r2SCAN + spin-orbit coupling run on thulium niobate (space group C2/c), hole transport finished: Seebeck coefficient α for a doping density of 1e+18/cm³ at 300 K = 633 uV/K, Seebeck coefficient α for a doping density of 1e+19/cm³ at 300 K = 436 uV/K, Seebeck coefficient α for a doping density of 1e+20/cm³ at 300 K = 245 uV/K, Seebeck coefficient α for a doping density of 1e+21/cm³ at 300 K = 102 uV/K
r2SCAN run on Be35WSe36 (space group P3m1) finished: ΔEf = -0.8 eV/atom
r2SCAN run on Mg3Rh3CuGa2 (space group P-62m) finished: mean Bader atomic volume of magnesium = 5.3 Å³, mean Bader atomic volume of rhodium = 22.1 Å³, mean Bader atomic volume of copper = 18.7 Å³, mean Bader atomic volume of gallium = 14.9 Å³
HSE06 run on kyanite (Al2SiO5) (space group P-1), vanadium incorporated on the aluminum sublattice, atomic position 2i: 0.45, 0.7, 0.7 finished: zero-phonon line energy E_ZPL for capture of a hole by the defect with charge -1 = 4.90 eV, reorganisation energy λ for hole capture by a centre of charge -1 = 1.10 eV, ⟨ħω⟩ (h⁺ capture, initial q = -1) = 97 meV, lower-bound Huang-Rhys factor for capture of a hole by the defect with charge -1 = 11.3, classical activation energy for non-radiative capture of a hole by the defect with charge -1 = 3.28 eV, PL peak position for radiative hole capture by the -1 charge state = 3.80 eV